Computed values

Q: What does r²SCAN give for Ba3Ga8In3 (space group Immm, #71)?
A: The interband ε2 (0.5 eV) is 99, the interband ε2 (0.75 eV) is 63, the interband ε2 (1 eV) is 45, the interband ε2 (1.25 eV) is 33, the interband ε2 (1.5 eV) is 28 and the interband ε2 (2 eV) is 23.

Task: estimate the r²SCAN result for CuInZr2 (space group I4/mmm, #139).
Answer: interband ε2 (0.5 eV) 66, interband ε2 (0.75 eV) 49, interband ε2 (1 eV) 41, interband ε2 (1.25 eV) 27, interband ε2 (1.5 eV) 20 and interband ε2 (2 eV) 16

Task: estimate the r2SCAN+rVV10 result for Y3SbTe2 (space group Immm).
Answer: interband ε2 (0.5 eV) 10, interband ε2 (0.75 eV) 4.4, interband ε2 (1 eV) 1.8, interband ε2 (1.25 eV) 1.3, interband ε2 (1.5 eV) 1.3 and interband ε2 (2 eV) 3.2

Q: What does r²SCAN give for GaPdPtTi (space group F-43m, #216)?
A: The interband ε2 (0.5 eV) is 39, the interband ε2 (0.75 eV) is 54, the interband ε2 (1 eV) is 33, the interband ε2 (1.25 eV) is 21, the interband ε2 (1.5 eV) is 20 and the interband ε2 (2 eV) is 18.

Q: What does r²SCAN give for Ag2Ca (space group Cmcm, #63)?
A: The interband ε2 (3 eV) is 2.3 and the interband ε2 (5 eV) is 4.0.

Task: estimate the r²SCAN result for Al2CaIr2 (space group P4/mbm, #127).
Answer: interband ε2 (0.5 eV) 27, interband ε2 (0.75 eV) 23, interband ε2 (1 eV) 19, interband ε2 (1.25 eV) 18, interband ε2 (1.5 eV) 21 and interband ε2 (2 eV) 14

Task: estimate the r²SCAN result for AuCuRhY (space group Pmmm, #47).
Answer: interband ε2 (0.5 eV) 8.8, interband ε2 (0.75 eV) 16, interband ε2 (1 eV) 28, interband ε2 (1.25 eV) 37, interband ε2 (1.5 eV) 44 and interband ε2 (2 eV) 28

Task: estimate the r²SCAN result for Ga4Ir3PdSr2 (space group P-4m2, #115).
Answer: interband ε2 (3 eV) 10 and interband ε2 (5 eV) 4.8

Task: estimate the r²SCAN result for Au3La4Ru (space group Pm, #6).
Answer: interband ε2 (3 eV) 10 and interband ε2 (5 eV) 6.9

Q: What does r²SCAN give for Pt7Sb2Sn (space group I4/mmm, #139)?
A: The interband ε2 (3 eV) is 14 and the interband ε2 (5 eV) is 6.7.

Q: What does r²SCAN give for MgScY (space group Cmcm, #63)?
A: The interband ε2 (3 eV) is 8.0 and the interband ε2 (5 eV) is 4.0.

Task: estimate the r²SCAN result for Zr2NiAl2 (space group C2/c).
Answer: interband ε2 (3 eV) 13 and interband ε2 (5 eV) 9.4

Q: What does r²SCAN give for InLaPt (space group Pnma, #62)?
A: The interband ε2 (3 eV) is 12 and the interband ε2 (5 eV) is 8.0.

Task: estimate the r²SCAN result for AuC2SnTi4 (space group P-6m2, #187).
Answer: interband ε2 (3 eV) 17 and interband ε2 (5 eV) 12

Q: What does r²SCAN give for Sc2Ga2Te (space group R-3m)?
A: The interband ε2 (0.5 eV) is 25, the interband ε2 (0.75 eV) is 26, the interband ε2 (1 eV) is 20, the interband ε2 (1.25 eV) is 17, the interband ε2 (1.5 eV) is 17 and the interband ε2 (2 eV) is 20.

Q: What does r²SCAN give for Ca3RhPd (space group Fmmm)?
A: The interband ε2 (0.5 eV) is 40, the interband ε2 (0.75 eV) is 20, the interband ε2 (1 eV) is 20, the interband ε2 (1.25 eV) is 16, the interband ε2 (1.5 eV) is 11 and the interband ε2 (2 eV) is 12.